Simulation summary

1. N12 P6 S1 Zn4 (space group I-43m), positive charge carriers (holes): r2SCAN with spin–orbit coupling highest power factor normalised by the relaxation time at 300 K 22 ×10¹⁰ W/(m K² s), highest power factor normalised by the relaxation time at 600 K 32 ×10¹⁰ W/(m K² s), highest power factor normalised by the relaxation time at 900 K 34 ×10¹⁰ W/(m K² s)